With r²SCAN with the coupling to phonons, we obtain for Zr3Ru [P4/mmm] a Sommerfeld coefficient γ in r2SCAN, with any correction for spin-orbit coupling of 12.87 mJ/(mol K²).